crystal	space group	method	result
ZrW2	Fd-3m, cubic	r2SCAN	compression modulus 222 GPa
Pr2ZnNiO6	P2_1/c, monoclinic	r2SCAN	density ρ 7.32 g/cm3; E_hull (compound itself excluded from the hull) -36 meV atom⁻¹